First-principles data

r²SCAN run on CaRh3B2 in P6/mmm finished: bulk modulus B = 207 GPa
GGA-PBEsol run on B2NP in P-4m2, +1% uniaxial strain along [001], other dimensions held finished: strain energy Es = 1.308 meV atom⁻¹, σ (uniaxial, tension positive) = 4.991 GPa
r²SCAN run on Na2SrGeO4 in I-42m finished: density = 4.09 g/cm3, cohesion energy = 4.61 eV per atom
r²SCAN+U fit to orders run on CsF7Fe2 in P4/mmm finished: magnon bandwidth W from a fit to the energies of magnetic configurations = 53 meV, Curie–Weiss temperature ΘCW from exchange parameters fitted to magnetic orderings = -539 K, magnon velocity from energy mapping = 20.3 km s⁻¹, MFA antiferromagnetic transition temperature T_N by energy-mapping analysis = 517 K